DFT results

- PdGe (P213): r2SCAN meta-GGA volume of the conventional unit cell (Z = 4) 125.7 Å³
- CrVO4-type O4PV: r2SCAN+U+rVV10 volume of the conventional unit cell 254.6 Å³, number of atoms in the cell 24
- K2ZrI6 (R-3): r2SCAN+rVV10 volume of the conventional unit cell (hexagonal axes, 27 atoms) 1108 Å³, volume per atom 41.05 Å³
- tetragonal HfRu2Sb2Zr (P-4m2): HSEsol volume of the conventional unit cell 120.9 Å³, number of formula units Z 1, volume per atom 20.15 Å³